First-principles data

Tl2Se (P-3m1, trigonal); HSEsol; unit-cell volume (3 atoms) 93.96 Å³
GeSn (Pmma, orthorhombic); GFN1-xTB (tight binding); unit-cell volume 113.2 Å³; number of formula units Z 2; volume per atom 28.30 Å³
Cu23NiO24 (P-1, triclinic); r2SCAN+U; unit-cell volume 516.5 Å³; number of formula units Z 1
ZnSnBr6 (R-3, rhombohedral); r2SCAN meta-GGA; unit-cell volume (hexagonal axes, 24 atoms) 676.1 Å³
zinc-blende BeO; SevenNet-0 (machine-learned potential); unit-cell volume 55.90 Å³; number of formula units Z 4; volume per atom 6.987 Å³
C10H10CoN4O4 (P21/c); r2SCAN+rVV10; unit-cell volume (Z = 2) 489.5 Å³
ScAg2In (Fm-3m); r2SCAN meta-GGA; unit-cell volume (Z = 4) 306.1 Å³
AgAlMn2O6 (P4/mmm, tetragonal); DFT (PBE); unit-cell volume (10 atoms) 103.7 Å³
CaRuAsF (P4/nmm, tetragonal); DFT (PBEsol); unit-cell volume (Z = 2) 129.7 Å³
PdAu2Sn4 (R-3m, rhombohedral); r2SCAN+rVV10; unit-cell volume (hexagonal axes) 475.3 Å³; number of formula units Z 3
Ca2CrReO6 (Fm-3m); DFT (PBE) (remark: doubtful); unit-cell volume 465.0 Å³; number of formula units Z 4
C10H2I2O2S2 (P2_1/c, monoclinic); r2SCAN+D3(BJ); unit-cell volume (36 atoms) 583.7 Å³
NaRbAu2 (Fm-3m, cubic); r2SCAN+rVV10; unit-cell volume (16 atoms) 441.9 Å³; volume per atom 27.62 Å³
β-Sr2GeN2; r2SCAN meta-GGA; unit-cell volume (Z = 8) 752.0 Å³; volume per atom 18.80 Å³
YbPd3B (Pm-3m, cubic); DFT (PBEsol) (remark: doubtful); unit-cell volume (5 atoms) 74.28 Å³
BaAu2SnS4 (I222, orthorhombic); HSE06 hybrid DFT; unit-cell volume (16 atoms) 435.8 Å³